| Crystal | Space group | Case | Functional | Remark | Result |
|---|---|---|---|---|---|
| Hf2SnNbO8 | Cmm2 | - | PET-OMat-S (machine-learned potential) | without LO-TO splitting | highest optical phonon frequency at Γ 741 cm⁻¹ |
| Ba$_4$OF$_6$ | No. 186 | - | r²SCAN | - | volume per atom 20.1 Å³ per atom |
| intermetallic Zr$_3$Ti$_2$Ir$_3$ | No. 193 | - | r²SCAN | - | unit cell dimension a 7.895 angstrom; lattice constant c 5.283 angstrom |
| MgAl | C2/m | on the lattice of MgGa | HSE | - | electronic density of states near the Fermi level (within about 0.2 eV) 0.395 states/eV per atom |
| lanthanum gold antimonide La$_2$AuSb | No. 123 | - | GGA-PBEsol | - | formation energy -0.90 eV/atom |
| Ga2Te5 | I4/m | +1.2% uniaxial strain along [001] | r²SCAN | - | lowest Γ-point phonon frequency excluding acoustic modes (imaginary reported as negative) 65.31 cm⁻¹; ⟨ε$_∞$⟩ 12.05; static refractive index n(0) averaged over directions 3.471 |
| NbCu$_2$NdBa$_2$O$_8$ | No. 123 | - | r²SCAN | - | pressure coefficient dω/dp of the highest optical phonon 5.3 cm-1/GPa; mode gamma of the highest-energy phonon 1.03; lowest mode gamma of vibrations at 50 cm-1 or higher 0.34; bulk modulus 130 GPa |
| non-crystalline Sn$_{22.8}$Ga$_{9.8}$Zn$_{3.6}$O$_{63.8}$ | - | - | r²SCAN+rVV10 | a learned potential made the glass | Cahill–Pohl κ$_{min}$ at 300 K 0.99 W m-1 K-1; Cahill-Pohl lower limit to the thermal conductivity at high T 1.1 W m-1 K-1; longitudinal acoustic velocity 5.31 km s⁻¹; v$_T$ 2.75 km s⁻¹ |